Simulation summary

crystal & space group & case & theory & result \\
\hline
(101)-oriented YZrAs surface & I4/mmm & terminated by half a plane of Y over Zr and, on the other side, terminated by half a plane of Y over As & r2SCAN meta-GGA & mean specific surface energy 1.50 J/m^2; mean tensile surface stress τ (in-plane average) 1.9 N/m \\
(010)-oriented Sr2Al6O11 surface & Pnnm & terminated by 2 Al over O and, on the other side, terminated by Sr over SrO2 & r2SCAN meta-GGA & mean specific surface energy 1.62 J/m^2; energy of occupied surface states above the valence band maximum 0.63 eV; unoccupied surface-state position below the conduction band edge 1.36 eV; mean tensile surface stress τ (in-plane average) -0.1 N/m \\
Nd3S4 & I-43d & (100) surface, ending in half a plane of S over Nd and, on the other side, ending in half a plane of S over 2 Nd & r2SCAN meta-GGA & mean specific surface energy 0.72 J/m^2; mean tensile surface stress τ (in-plane average) 0.7 N/m \\
LuIr3B2 & P6/mmm & (11-21) surface, ending in Ir over LuIr2B2 and, on the other side, ending in LuIr2B2 over Ir & r2SCAN meta-GGA & mean specific surface energy 2.03 J/m^2; mean tensile surface stress τ (in-plane average) 3.5 N/m \\
(110)-oriented ZnScInS4 surface & Imma & terminated by half a plane of Zn over ScInS4 & r2SCAN meta-GGA & mean specific surface energy 0.56 J/m^2; energy of occupied surface states above the valence band maximum 0.56 eV; mean tensile surface stress τ (in-plane average) 0.3 N/m \\
(001)-oriented BeSnSb2 surface & I-42d & terminated by half a plane of Sb over BeSn & r2SCAN+rVV10 & mean specific surface energy 0.85 J/m^2; mean tensile surface stress τ (in-plane average) 0.7 N/m \\
UFe3B2 & P6/mmm & (10-10) surface, ending in UFe over B and, on the other side, ending in B over 2 Fe & r2SCAN meta-GGA & mean specific surface energy 2.43 J/m^2; mean tensile surface stress τ (in-plane average) 2.0 N/m \\
(310)-oriented Mg2NiIr5B2 surface & P4/mbm & terminated by B over half a plane of Ir and 2 Ir and, on the other side, terminated by half a plane of Ir over Ir and Mg & r2SCAN meta-GGA & mean specific surface energy 2.35 J/m^2; mean tensile surface stress τ (in-plane average) 1.8 N/m \\